DFT results

| crystal | symmetry | theory | remark | total spin moment [μB per formula unit] |
|---|---|---|---|---|
| VReMoO8 | P3m1 | DFT-LDA | another spin order may be lower | 1.84 |